First-principles data

Q: What does PET-MAD corrected by r2SCAN, by classical dynamics give for Rb2ThF6 (No. 189) (element: F, temperature: 800, vacancies: 0)?
A: The F diffusion activation energy E_a (pristine crystal, MD with a DFT-corrected MLIP) is 0.28 eV.